[rVV10] ReMoS4 (space group Amm2): volume of the unit cell = 222.9 Å³, number of atoms in the cell = 12
[DFT (r2SCAN)] KNdSe₂ (space group R3̄m, no. 166) (remark: not the ground state; doubtful: the cell isn't fully relaxed): conventional cell volume (hexagonal axes, Z = 3) = 372.7 Å³